Calculated properties

Crystal  Symmetry  Functional  Volume of the unit cell (12 atoms) [Å³]
PmTaO4  P2/c  r²SCAN  156.4